DFT results

CsCuZrBr₆ (C2); r2SCAN+rVV10; principal EFG component V_zz at the Cs site: -5.60 ×10²¹ V/m²; Cs quadrupolar asymmetry parameter η_Q: 0.77; absolute value of eQV_zz/h at the cesium nucleus: 0.464 MHz; highest nuclear quadrupole resonance frequency of cesium: 0.093 MHz; principal EFG component V_zz at the Cu site: -2.41 ×10²¹ V/m²; Cu quadrupolar asymmetry parameter η_Q: 0.66
Tl(H₂)(SH) (Pmc2₁); r2SCAN+rVV10; principal EFG component V_zz at the Tl site: 5.75 ×10²¹ V/m²; Tl quadrupolar asymmetry parameter η_Q: 0.34; principal EFG component V_zz at the S site: 15.6 ×10²¹ V/m²; S quadrupolar asymmetry parameter η_Q: 0.03; absolute value of eQV_zz/h at the sulfur nucleus: 26.2 MHz; highest nuclear quadrupole resonance frequency of sulfur: 13.1 MHz
ZnRhTeO₆ (P3̄1c); r²SCAN; principal EFG component V_zz at the Te site: 5.87 ×10²¹ V/m²; Te quadrupolar asymmetry parameter η_Q: 0.00; principal EFG component V_zz at the O site: -11.7 ×10²¹ V/m²; O quadrupolar asymmetry parameter η_Q: 0.46; absolute value of eQV_zz/h at the oxygen nucleus: 7.25 MHz; highest nuclear quadrupole resonance frequency of oxygen: 2.09 MHz
La₂Ni₃AgSn₄ (P4̄m2); r²SCAN; principal EFG component V_zz at the La site: 4.18 ×10²¹ V/m²; La quadrupolar asymmetry parameter η_Q: 0.30; absolute value of eQV_zz/h at the lanthanum nucleus: 20.8 MHz; highest nuclear quadrupole resonance frequency of lanthanum: 4.43 MHz; principal EFG component V_zz at the Ag site: -1.29 ×10²¹ V/m²; Ag quadrupolar asymmetry parameter η_Q: 0.00